formula; symmetry; method; remark; result
tetragonal HfTaCN; P4/mmm, no. 123; r²SCAN; -; "(ρλ)_ab 7.530 10⁻¹⁶ Ω m²; c-axis resistivity–mean free path product 7.102 10⁻¹⁶ Ω m²"
CsBiO2; C2/c; PET-OMAD-S (machine-learned potential); -; lowest optical phonon frequency at Γ (imaginary shown as negative) 45.99 1/cm
cubic LiPd₂Be; Fm3̄m, no. 225; phonons alone in r2SCAN, at 300 K; -; r2SCAN electron mean free path at 300 K 30.6 nm
rhombohedral CsPt₃PbBi₂; R3̄m, no. 166; r²SCAN; the magnetic order is undecided; "maximum local moment m_max 0.08 Bohr magnetons; magnetic polarization J 0.03 T; absolute spin polarisation at the Fermi level 39 %; magnetic energy difference ΔE = E_other − EFM (lowest-energy other order) 2.4 meV per magnetic atom"
Tl3VSe4; I-43m; r2SCAN+rVV10; -; "ρ_calc 7.05 g cm⁻³; energy above the lowest-energy combination of other phases -48 meV/atom; atomisation energy per atom 3.48 eV per atom"
monoclinic BiHgS₂Cl; C2/m, no. 12; vdW-DF3-opt2; -; ρ_calc 5.76 g cm⁻³
rhombohedral Ba₂NBr; R3̄m, no. 166; HSEsol; -; "calculated minimum direct energy gap 1.80 eV; ρ_calc 5.43 g cm⁻³"
orthorhombic WIBr₂; Amm2, no. 38; HSE06+D3; -; "maximum local moment m_max 1.46 Bohr magnetons; magnetic polarization J 0.00 T; magnetic energy difference ΔE = E_other − EFM (lowest-energy other order) -98 meV per magnetic atom"